First-principles data

compound, space group, method, result
ZnCoY2C, P4/mmm, PET-OMat-S (machine-learned potential), unit cell volume 90.23 Å³; number of atoms in the cell 5; volume per atom 18.05 Å³
NbAlC2, P-6, PBE, unit-cell volume 140.3 Å³; number of atoms in the cell 12; volume per atom 11.69 Å³
U4BN3, R-3m, r2SCAN, conventional cell volume (hexagonal axes) 365.0 Å³; number of atoms in the cell 24; volume per atom 15.21 Å³
WO2, Fm-3m, LDA, unit cell volume 113.3 Å³; number of atoms in the cell 12
RhCs3F6, Fm-3m, r2SCAN, volume of the conventional unit cell (Z = 4) 856.8 Å³
Tl, P6_3/mmc, r2SCAN, conventional cell volume (2 atoms) 60.50 Å³
InMgZnNb3, I4/mmm, r2SCAN, volume of the unit cell 429.2 Å³; number of atoms in the cell 24
Zn3CuRh2, Cmmm, PBEsol, unit-cell volume 154.8 Å³; number of formula units Z 2; volume per atom 12.90 Å³
AgPt7, Fm-3m, PET-OMat-S (machine-learned potential), cell volume 503.7 Å³; number of atoms in the cell 32
WMoN2, P4/mmm, AM05, unit cell volume (4 atoms) 39.49 Å³; volume per atom 9.872 Å³
Ti4SiC3, Pm-3m, HSE06, volume of the conventional unit cell 91.86 Å³; number of formula units Z 1
Co2MoNbTa2, Fmm2, HSE06, unit cell volume 355.7 Å³; number of formula units Z 4; volume per atom 14.82 Å³
4H-SnS2, -, r2SCAN+D3(BJ)-ATM, volume of the unit cell (Z = 2) 139.6 Å³
Pt8Mn, I4/mmm, r2SCAN+rVV10, volume of the conventional unit cell 269.2 Å³; number of atoms in the cell 18
Ge3InO, Cmcm, MACE-MPA-0 (machine-learned potential), volume of the unit cell (20 atoms) 392.8 Å³
RuNi4Al5, P4/mmm, PBEsol, unit cell volume 120.7 Å³; number of formula units Z 1